We ran r2SCAN on NiHf2As (space group P2_1/m, no. 11) and found that its unit cell volume is 136.4 Å³ and its number of atoms in the cell is 8.